DFT results

| Compound | Space group | Method | Remark | Result |
|---|---|---|---|---|
| CoTeO₃ | Pnma | r2SCAN+U | - | total spin moment per formula unit 0.00 μB |
| Rb₂Fe₃ZnF₁₂ | C2/m | r2SCAN | another spin order may be lower | net magnetic moment 4.25 μB/formula unit |